Task: estimate the r2SCAN result for cubic Zn₆TiO₈ (Fm3̄m, cubic) (-1.5% uniaxial deformation along [111]).
Answer: min. optical phonon freq. at Γ (imag. as negative) 62.73 1/cm, mean clamped-ion dielectric constant 4.702, directionally averaged long-wavelength refractive index 2.168 and birefringence (ne − no) -0.016

Task: estimate the r²SCAN with HSE06 band edges result for boron substituting for carbon in trigonal SiC (P3m1, trigonal) (Wyckoff position 1b at (1/3, 2/3, 0.35), growth conditions that minimize the defect formation energy) (remark: further charges may be stable).
Answer: energy of formation for net charge 0 with the electron chemical potential at the VBM 1.96 eV and energy of formation for net charge -1 with the electron chemical potential at the VBM 2.92 eV